First-principles data

- YIr2(100) [Fd-3m]/CaSb2O6(10-12) [P-31m] Schottky contact: r2SCAN+rVV10 with HSE06 band edges (remark: this method failed a lab check: a barrier's change between two metals on one substrate) barrier height Φ_Bn 0.24 eV, barrier height Φ_Bp 4.56 eV
- Co(0001)/1L-PtTe2 junction: r2SCAN+rVV10 with HSE06 band edges (remark: this method failed a lab check: a barrier's change between two contacts, against spectra) barrier height Φ_Bn 0.917 eV, barrier height Φ_Bp -0.266 eV
- Sr2TiO4(001)/Sn(100) interface: r2SCAN+rVV10 with HSE06 band edges barrier height Φ_Bn 0.50 eV
- HfC on BeTe(001): r2SCAN with HSE06 band edges (remark: this method failed a lab check: a barrier's change between two contacts on one III–V crystal; this method failed a lab check: a barrier's change between two nitrides or other such compounds on Si or Ge) barrier height Φ_Bn 0.82 eV, barrier height Φ_Bp 1.59 eV
- Au(111) [Fm-3m]/ZrSe3(001) [P2_1/m] Schottky contact: r2SCAN+rVV10 with HSE06 band edges (remark: this method failed a lab check: a barrier's change between two metals on one substrate) barrier height Φ_Bn 0.234 eV, barrier height Φ_Bp 0.712 eV
- ZrGe on Ge(110): r2SCAN with HSE06 band edges barrier height Φ_Bn 0.638 eV, barrier height Φ_Bp 0.0147 eV
- CoSn2 on InAlAs2(001): r2SCAN with HSE06 band edges (remark: this method failed its lab check) barrier height Φ_Bn 0.62 eV, barrier height Φ_Bp 0.74 eV
- ScPt deposited on H-terminated diamond(111): r2SCAN with HSE06 band edges (remark: this method failed its lab check) barrier height Φ_Bn 4.20 eV, barrier height Φ_Bp 1.09 eV